Simulation summary

Q: What does r²SCAN+rVV10 shifted to the HSE06 gap give for C$_{22}$H$_{32}$N$_{4}$O$_{4}$ (P$\bar{1}$, triclinic)?
A: The index of refraction at 589 nm for light polarized 27° from the c-axis is 1.55, the index of refraction at 26° to the a-axis for a wavelength of 589 nm is 1.78 and the real part of the refractive index at 589 nm with the electric field 28° off the b axis is 1.89.

Q: What does r2SCAN meta-GGA give for CaMgCu2Ge2 (P-3m1)?
A: The electronic density of states at the Fermi level N(E$_{F}$) is 0.33 per eV per atom.

Q: What does r2SCAN meta-GGA give for IrAl$_{2}$ (Cmcm, orthorhombic)?
A: The unscreened Drude ħω_p is 4.41 eV, the smallest eigenvalue of the unscreened plasma frequency tensor is 2.38 eV, the absorptance averaged over the solar spectrum in the opaque limit is 53 %, the VLT (10 nm film) is 42 % and the mean interband ε″ (800–2500 nm) is 14.

As measured, Ca2Nb2O7 (phase not stated) has a refractive index of 1.97 (single crystal, least principal value).
Task: estimate the DFT (PBEsol) result for Ca$_{2}$Nb$_{2}$O$_{7}$ (calcium pyroniobate) (C2/m, monoclinic).
Answer: lowest zone-center optical phonon frequency (negative if imaginary) 78.65 cm-1, average ε$_{∞}$ 3.617, average κ$_{L}$ at 300 K 4.592 W/(m K), average lattice thermal conductivity of the isotopically pure crystal at 300 K 4.600 W/(m K) and static refractive index n(0) averaged over directions 1.902